When BeHg3Te4 (P-43m) is calculated with DFT-r2SCAN (remark: doubtful: it includes the strain energy of another functional's geometry), the energy of mixing from HgTe and BeTe in the F-43m structure is 31.72 meV/atom.